Q: What does PBEsol give for Fe₂NiPd in No. 123?
A: The cell volume is 48.05 Å³ and the number of atoms in the cell is 4.

Task: estimate the PBE+U result for Ba3InCoO6 in R-3c.
Answer: volume of the conventional unit cell (hexagonal axes) 1026 Å³ and number of atoms in the cell 66

Q: What does PBEsol give for ordered Hg₀.₈Mg₀.₂S in No. 166?
A: The cell volume V (hexagonal axes, 30 atoms) is 594.4 Å³.

Task: estimate the r2SCAN result for YRu₂Si in No. 63.
Answer: unit cell volume 284.6 Å³ and number of formula units Z 4

Task: estimate the r2SCAN+rVV10 result for KH₄ClF₄ in No. 3.
Answer: conventional cell volume 150.1 Å³ and number of formula units Z 1

Task: estimate the r2SCAN+D3(BJ) result for Nb₂SnSSe₅ in No. 156.
Answer: cell volume 205.8 Å³, number of formula units Z 1 and volume per atom 22.87 Å³

Q: What does B3LYP give for B2 HfCo?
A: The cell volume V (Z = 1) is 33.44 Å³.

Q: What does r2SCAN+rVV10 give for C₆H₈BaN₆O₈ in No. 2?
A: The conventional cell volume (Z = 2) is 552.7 Å³.

Task: estimate the r2SCAN result for TmAlCO in P63mc.
Answer: conventional cell volume (8 atoms) 102.8 Å³

Q: What does MEAM (force field) give for Pt5Ni7 in C222?
A: The unit-cell volume (24 atoms) is 307.6 Å³.

Task: estimate the PBE result for Au₂Ni₃Sn₂ in No. 8.
Answer: conventional cell volume 237.7 Å³ and number of atoms in the cell 14

Q: What does HSE06 give for Ta₄CoSi in No. 97?
A: The unit-cell volume (12 atoms) is 187.8 Å³ and the volume per atom is 15.65 Å³.

Q: What does rigid-ion Morse (force field) give for GeSiO4 in P63mc?
A: The cell volume V is 226.3 Å³ and the number of formula units Z is 2.

Task: estimate the optB88-vdW result for Cs₂PtF₄Cl₂ in No. 139.
Answer: unit-cell volume 404.0 Å³, number of formula units Z 2 and volume per atom 22.44 Å³

Q: What does PET-MAD-S 1.6 (machine-learned potential) give for Nb2Zr2CN in P4mm?
A: The volume of the unit cell is 91.41 Å³ and the number of formula units Z is 1.

Q: What does HSE06 give for LiTl(CN)₄ in No. 215?
A: The conventional cell volume is 248.3 Å³, the number of formula units Z is 1 and the volume per atom is 24.83 Å³.

Q: What does HSE06 give for Ba₃Sr₃Ta₂O₁₁ in No. 1?
A: The volume of the unit cell is 321.5 Å³, the number of formula units Z is 1 and the volume per atom is 16.92 Å³.

Task: estimate the r2SCAN result for SmZn₁₂ in No. 139.
Answer: unit cell volume (26 atoms) 396.5 Å³

Q: What does rVV10 give for C₈H₂₆Al₂N₄ in No. 2 (remark: doubtful: the cell isn't fully relaxed)?
A: The volume of the conventional unit cell (40 atoms) is 328.3 Å³.

Task: estimate the r2SCAN result for In₄Sn₄Bi₃Sb in No. 215.
Answer: conventional cell volume (Z = 1) 400.1 Å³

Q: What does LDA give for HfInN₂ in No. 123?
A: The volume of the conventional unit cell (4 atoms) is 47.44 Å³.

Task: estimate the PET-OMat-S+D3(BJ) (machine-learned potential) result for HgAlSI in No. 156.
Answer: cell volume 116.4 Å³ and number of atoms in the cell 4

Q: What does SevenNet-0 (machine-learned potential) give for ScBi₂FeO₆ in No. 146?
A: The unit cell volume (hexagonal axes, 30 atoms) is 403.4 Å³ and the volume per atom is 13.45 Å³.

Q: What does PBEsol give for MoWGe₂ in No. 4?
A: The cell volume V is 121.3 Å³ and the number of formula units Z is 2.